1. tetragonal CrAu₄ (space group I4/m): PET-OMat-S (machine-learned potential) (remark: not the ground state) unit cell volume 172.6 Å³, number of formula units Z 2
2. CoPdPt2Ni4Ge2Si2 (space group I4mm): mBEEF volume of the conventional unit cell 297.0 Å³, number of atoms in the cell 24
3. monoclinic Gd₂MgPtO₆ (space group P2₁/c): r²SCAN cell volume (Z = 2) 235.2 Å³
4. tetragonal BaSrOS (space group P4/mmm): MACE-MPA-0+D3(BJ) (machine-learned potential) volume of the unit cell (Z = 1) 98.62 Å³
5. tetragonal ZnPt₅P (space group P4/mmm): PET-OMat-S (machine-learned potential) conventional cell volume (7 atoms) 107.4 Å³, volume per atom 15.34 Å³
6. ZnCdTe2 (space group P-4m2): PET-OMat-S (machine-learned potential) cell volume 262.6 Å³, number of formula units Z 2
7. orthorhombic Ga₄SnO₇ (space group Pmn2₁): r²SCAN volume of the conventional unit cell 349.7 Å³, number of formula units Z 2
8. trigonal YF₃ (space group P3̄c1): r2SCAN+SOC unit-cell volume 275.5 Å³, number of formula units Z 6, volume per atom 11.48 Å³